1. Ca4O3F2 in C2/m, at 300 K: DFT (r2SCAN) median speed (heat carriers along the worst direction) 2.4 km/s, median lifetime (heat carriers along the worst direction) 6.6 ps
2. CaAs2O6 in P-31m, temperature: 300 K: DFT (r2SCAN) median speed (heat carriers along the best direction) 3.2 km/s, median lifetime (heat carriers along the best direction) 9.6 ps
3. Na2BO2(OH) in Pnma, temperature: 300 K: DFT (r2SCAN) median speed (heat carriers along the worst direction) 2.4 km/s
4. Li2CdGeO4 in Pmn21, temperature: 300 K: DFT (r2SCAN) median speed (heat carriers along the best direction) 2.2 km/s, median lifetime (heat carriers along the best direction) 16 ps
5. CaIn2Te4 in I422, temperature: 300 K: r²SCAN+rVV10 median speed (heat carriers along the best direction) 1.3 km/s, median lifetime (heat carriers along the best direction) 2.9 ps
6. orthorhombic SiSe2 in Ibam, temperature: 300 K: r²SCAN+rVV10 median speed (heat carriers along the best direction) 3.8 km/s, median lifetime (heat carriers along the best direction) 6.0 ps
7. KCuTe in P63/mmc, temperature: 300 K: r²SCAN+rVV10 median speed (heat carriers along the best direction) 1.8 km/s, median lifetime (heat carriers along the best direction) 9.5 ps
8. SrMo3O6(PO4)2 in P21/m, temperature: 600 K: r²SCAN+U median speed (heat carriers) 2.5 km/s, median lifetime (heat carriers) 1.9 ps
9. Mn2GeO4 in Pnma, at 300 K: r²SCAN+U median speed (heat carriers along the worst direction) 2.1 km/s, median lifetime (heat carriers along the worst direction) 8.2 ps
10. BiSbTe in Pnma, temperature: 600 K: r²SCAN+rVV10 median speed (heat carriers along the best direction) 0.96 km/s, median lifetime (heat carriers along the best direction) 4.5 ps
11. CrPTeS3 in C2/m, at 600 K: r²SCAN+rVV10 median speed (heat carriers along the worst direction) 1.2 km/s, median lifetime (heat carriers along the worst direction) 22 ps
12. La2Fe2O3S2 in I4/mmm, temperature: 300 K: DFT (r2SCAN) median speed (heat carriers along the worst direction) 1.8 km/s, median lifetime (heat carriers along the worst direction) 17 ps
13. LaCrS3 in Pnma, temperature: 300 K: DFT (r2SCAN) median speed (heat carriers along the best direction) 2.0 km/s, median lifetime (heat carriers along the best direction) 7.4 ps
14. NaSnN in P63mc, temperature: 300 K: r²SCAN+rVV10 median speed (heat carriers along the best direction) 2.3 km/s, median lifetime (heat carriers along the best direction) 13 ps
15. TaOBr2Cl in C2/m, temperature: 300 K: r²SCAN+rVV10 median speed (heat carriers along the worst direction) 1.3 km/s, median lifetime (heat carriers along the worst direction) 21 ps
16. IrTe6Br3 in R-3c, temperature: 300 K: r²SCAN+rVV10 median speed (heat carriers along the worst direction) 0.87 km/s, median lifetime (heat carriers along the worst direction) 21 ps
17. norrishite (KLiMn2Si4O12), temperature: 300 K: r²SCAN+U median speed (heat carriers along the worst direction) 2.4 km/s, median lifetime (heat carriers along the worst direction) 11 ps
18. AgIn3P2Te2 in P-4m2, temperature: 300 K: r²SCAN+rVV10 median speed (heat carriers along the best direction) 1.1 km/s, median lifetime (heat carriers along the best direction) 11 ps
19. ZrNCl in R-3m, at 600 K: r²SCAN+rVV10 median speed (heat carriers along the best direction) 2.9 km/s, median lifetime (heat carriers along the best direction) 4.9 ps
20. SrVO3Cl in Pnma, at 600 K: DFT (r2SCAN) median speed (heat carriers along the best direction) 3.4 km/s, median lifetime (heat carriers along the best direction) 0.28 ps
21. RbPd2O3 in R-3m, temperature: 300 K: DFT (r2SCAN) median speed (heat carriers along the worst direction) 1.7 km/s, median lifetime (heat carriers along the worst direction) 16 ps
22. Sr2Bi2O5 in Pnma, temperature: 300 K: DFT (r2SCAN) median speed (heat carriers along the best direction) 1.4 km/s, median lifetime (heat carriers along the best direction) 23 ps
23. AgGeTeO6 in C2/c, temperature: 600 K: DFT (r2SCAN) median speed (heat carriers along the best direction) 2.4 km/s, median lifetime (heat carriers along the best direction) 7.0 ps